TiCo4Ga3 (I4/mmm, no. 139) / r2SCAN meta-GGA / largest sphere-integrated spin magnetic moment: 0.96 μB